Simulation summary

| compound | symmetry | system | method | remark | result |
|---|---|---|---|---|---|
| orthorhombic Pd3Te2 | #63 | Cd at the Pd position (9-fold site), 5.56% Cd doping | PBEsol | - | density of states within about 0.4 eV of the Fermi level 0.505 states/eV per atom |
| orthorhombic Ca3Pd2Sb2 | #57 | Mössbauer signal from 121Sb nuclei | r2SCAN | - | mean isomer shift against InSb 1.95 mm/s |
| tetragonal Ba2Ag3Ga4Sn | #115 | - | r2SCAN | - | elastic constant (C11) 84.4 GPa; elastic constant (C12) 32.0 GPa; elastic constant (C13) 45.0 GPa; elastic constant (C33) 79.1 GPa; elastic constant (C44) 32.5 GPa; elastic constant (C66) 19.4 GPa |
| Na4CaSi2Se6 | C2 | - | r2SCAN | - | theoretical band gap 3.2 eV |
| C4H2F2N2O3 | P212121 | - | r²SCAN+rVV10 | - | electron density of states mass 13 m_e; effective density of conduction states at 300 K 1.2e+21 per cm³; distance to the next conduction band 0.00 eV; hole mass 10 m_e; hole density of states mass 8.6 m_e; effective density of valence states at 300 K 6.4e+20 per cm³ |
| monoclinic YPSe3 | #4 | - | r²SCAN+rVV10 | - | volume 26 Å³/atom |
| Ge/AlSb0.125P0.875 interface (substrate: GaAs(110)) | - | - | HSE06 with spin–orbit coupling | this method failed a lab check: barrier for electrons | electron barrier from the first layer into the second -0.236 eV |
| MgHgI2 | P63/mmc | - | HSE06+BSE | - | binding energy of the lowest direct exciton 0.746 eV; energy of the lowest bright exciton 2.840 eV; refractive index at 589 nm with excitons 2.355 |